1. GdPuO4 (gadolinium plutonium oxide) in I41/amd: HSE06 hybrid DFT computed E_g^dir 1.55 eV